First-principles data

GGA-PBEsol gives Zn$_5$SeTe$_4$ (space group I$\bar{4}$m2, no. 119) a unit cell volume (20 atoms) of 534.9 Å³. r2SCAN+rVV10 gives Ba$_5$Bi$_3$F (space group Pnma, no. 62) a unit cell volume of 1436 Å³, a number of atoms in the cell of 36 and a volume per atom of 39.88 Å³. PET-OMAD-S (machine-learned potential) gives In$_3$AlP$_3$Sb (space group R3m, no. 160) a unit cell volume (hexagonal axes) of 626.2 Å³ and a number of formula units Z of 3. r2SCAN+U predicts that NaCa$_3$FeO$_5$ (space group C2/m, no. 12) has a unit cell volume (Z = 4) of 503.2 Å³. r²SCAN predicts that SrMgPdAg (space group R3m, no. 160) has a unit cell volume (hexagonal axes) of 295.3 Å³ and a number of atoms in the cell of 12. r²SCAN predicts that WGe (space group P4/nmm, no. 129) has a unit cell volume of 60.84 Å³ and a number of atoms in the cell of 4. r²SCAN predicts that Cd$_7$S$_2$Se$_2$Te$_3$ (space group R$\bar{3}$m, no. 166) has a unit cell volume (hexagonal axes, 42 atoms) of 1026 Å³. HSE gives Cs2MnF2Cl4 (space group I4/mmm) a unit cell volume (Z = 2) of 525.2 Å³. r²SCAN predicts that Pa$_2$AuAl$_3$ (space group P6$_3$/mmc, no. 194) has a unit cell volume of 233.4 Å³, a number of formula units Z of 2 and a volume per atom of 19.45 Å³. LDA gives ZrP$_2$ (zirconium diphosphide) (space group Pnma, no. 62) a unit cell volume (Z = 4) of 191.4 Å³ and a volume per atom of 15.95 Å³. SevenNet-l3i5 (machine-learned potential) gives PtCdPb (space group F$\bar{4}$3m, no. 216) a unit cell volume of 298.0 Å³ and a number of atoms in the cell of 12. SevenNet-l3i5 (machine-learned potential) predicts that TiVN2 (space group Pmm2) has a unit cell volume of 36.92 Å³ and a number of atoms in the cell of 4.